crystal  space group  theory  remark  result
CaCoCrWSe<sub>6</sub>  P1, #1  r2SCAN meta-GGA  the magnetic order is undecided  magnetic moment per formula unit 1.75 μB
V<sub>3</sub>PdZn<sub>8</sub>  P4/mmm, #123  optB88-vdW  not the ground state; doubtful  total spin moment 0.43 μB/formula unit
Ti<sub>2</sub>Mn<sub>2</sub>Ir<sub>2</sub>GaAl  C222, #21  r2SCAN meta-GGA  -  net magnetic moment 0.00 μB/formula unit
Li<sub>2</sub>MnVF<sub>6</sub>  R3, #146  r²SCAN+U  -  magnetic moment 2.0 μB/formula unit
NiCu  Pm-3m  HSE06 hybrid DFT  another spin order may be lower  magnetic moment 0.60 μB per formula unit
L12 FePt<sub>3</sub>  -  BLYP  in its own antiferromagnetic order  total spin moment per formula unit 0.00 μB
Ca2CuPS  P63/mmc  r2SCAN meta-GGA  -  net magnetic moment 0.00 μB per formula unit
Ca5Mg4In  P4/mmm  r2SCAN meta-GGA  -  total spin moment 0.00 μB per formula unit
BiThN  P4/nmm, #129  r²SCAN+rVV10  -  magnetic moment 0.00 μB per formula unit
discandium carbide  R-3m, #166  r2SCAN meta-GGA  the magnetic order is undecided  total spin moment per formula unit 0.17 μB
CsSbSe<sub>2</sub>  P-1, #2  r²SCAN+rVV10  -  magnetic moment 0.00 μB per formula unit
Ca<sub>2</sub>Bi  I4/mmm, #139  r²SCAN+rVV10  -  magnetic moment per formula unit 0.00 μB
MnFe<sub>2</sub>Ir<sub>2</sub>Pt  C2/m, #12  r2SCAN meta-GGA  -  magnetic moment 0.00 μB/formula unit
NaLi<sub>3</sub>Cr<sub>3</sub>F<sub>12</sub>  Pnnn, #48  r²SCAN+U  the magnetic order is undecided  magnetic moment per formula unit 10.00 μB
Cu<sub>3</sub>NiO<sub>5</sub>  C2/c, #15  HSE06 hybrid DFT  -  net magnetic moment 1.00 μB/formula unit
Pb<sub>4</sub>SeS<sub>3</sub>  R-3m, #166  r²SCAN+rVV10  -  total magnetic moment 0.00 μB per formula unit
MgMoN<sub>2</sub>  P6<sub>3</sub>/mmc, #194  r2SCAN meta-GGA  -  net magnetic moment 0.00 μB per formula unit
W<sub>2</sub>ReTe<sub>4</sub>Se<sub>2</sub>  P3m1, #156  rVV10  doubtful  net moment per formula unit 0.12 μB
Cs<sub>2</sub>LiYBi<sub>2</sub>  P4<sub>2</sub>/nmc, #137  r²SCAN+rVV10  -  net moment per formula unit 0.00 μB
Ta<sub>5</sub>WPb  P4/nmm, #129  r²SCAN+rVV10  -  total spin moment 0.00 μB per formula unit
Fe<sub>3</sub>N<sub>2</sub>S  Cmc2<sub>1</sub>, #36  r2SCAN meta-GGA  -  total spin moment per formula unit 0.00 μB
KMnV<sub>2</sub>O<sub>7</sub>  P2/c, #13  PBE+U  another spin order may be lower  net magnetic moment 4.00 μB per formula unit
PdPt<sub>4</sub>Ga<sub>3</sub>  Cmmm, #65  DFT (PBE)  -  total magnetic moment per formula unit 0.00 μB
KMg<sub>2</sub>Au<sub>4</sub>  I4/mmm, #139  DFT (PBE)  -  net magnetic moment 0.00 μB/formula unit